First-principles data

La4As2Br3 (space group P-3m1) | optB86b-vdW | magnetic moment: 0.00 μB per formula unit